Calculated properties

FeTh2S5 [C2/c] was studied in r²SCAN, where its bandgap pressure coefficient αP equals -4.5 meV/GPa, its calculated volumetric deformation potential of the energy gap equals 0.40 eV, its calculated volume deformation potential of the minimum direct band gap equals 0.34 eV, its slope of ln(magnetic moment) vs. ln(volume) equals 0.12 and its K equals 87.5 GPa.